Calculated properties

Crystal	Symmetry	Theory	Result
PbHgSeTe	R3m	DFT-LDA	unit cell volume (hexagonal axes, Z = 3) 414.5 Å³
PdSBr$_2$	P$\bar{1}$	r²SCAN+rVV10	unit cell volume (Z = 2) 199.0 Å³
CoLaGe	Pnma	r2SCAN meta-GGA	unit cell volume 236.0 Å³; number of formula units Z 4
SrCu3Zn2	P6/mmm	DFT (PBEsol)	unit cell volume 97.56 Å³; number of atoms in the cell 6
SrYFe2O5	I4/mmm	PBE+U	unit cell volume 470.5 Å³; number of formula units Z 4
CdZnMg$_4$O$_6$	C2/m	HSE06 hybrid DFT	unit cell volume 242.0 Å³; number of formula units Z 2
magnesium aluminium oxide spinel	-	PET-OMat-S (machine-learned potential)	unit cell volume 545.7 Å³; number of formula units Z 8
Li2VAlO4	P2/m	SevenNet-0 (machine-learned potential)	unit cell volume 71.89 Å³; number of formula units Z 1
Au$_5$La	P6/mmm	vdW-DF3-opt1	unit cell volume (Z = 1) 124.7 Å³
ZrSiC$_2$	P6$_3$mc	DFT (PBEsol)	unit cell volume 105.4 Å³; number of atoms in the cell 8
GeS2	I-42d	DFT (PBEsol)	unit cell volume (Z = 4) 280.2 Å³
hydrophilite (calcium dichloride)	-	DFT-LDA	unit cell volume (6 atoms) 152.7 Å³
CoFeAs$_2$	Pmn2$_1$	DFT (PBEsol)	unit cell volume (Z = 2) 103.2 Å³
disodium metasilicate	Cmc2$_1$	HSE06 hybrid DFT	unit cell volume (24 atoms) 308.9 Å³
Pb3Ru3O10	I41/amd	r2SCAN meta-GGA	unit cell volume (128 atoms) 1647 Å³
CsRbHg2Cd4Te7	Cmm2	r2SCAN meta-GGA	unit cell volume 2249 Å³; number of atoms in the cell 60